DFT results

According to RPBE, the palladium sulfide Pd6S (space group P-31c, No. 163) (remark: −1.05 eV on another face) has a RPBE-calculated ΔE_ads(H) − ΔE_ads(OH) of -1.40 eV.